Computed values

formula & space group & theory & remark & total magnetic moment per formula unit [μB] \\
\hline
K2Ag2Ca3Br10 & C2/m & r2SCAN+rVV10 & - & 0.00 \\
KTlBi2S4 & P2/m & r²SCAN & - & 0.00 \\
K2Zn3SiAs4 & C222 & r2SCAN+rVV10 & - & 0.00 \\
ZrVS3Se & Pm & rVV10 & another spin order may be lower & 1.02 \\
ZrVFe3Co & R3m & r²SCAN & doubtful & 0.00 \\
alpha-PbO2-type IrO2 & - & r2SCAN+rVV10 & - & 0.00 \\
Ru11TcO47Br & P1 & optB86b-vdW & - & 0.00 \\
Nb5GaSb2 & I4/mcm & r²SCAN & - & 0.00 \\
SrSnAs2 & I-42d & HSE06+D3 & - & 0.00 \\
GaCrF5 & C2/c & r2SCAN+U & - & 0.00 \\
RhNb5Te12 & C2/m & r2SCAN+rVV10 & - & 1.07 \\
Mg3WP4 & P-6m2 & r2SCAN+rVV10 & - & 0.00 \\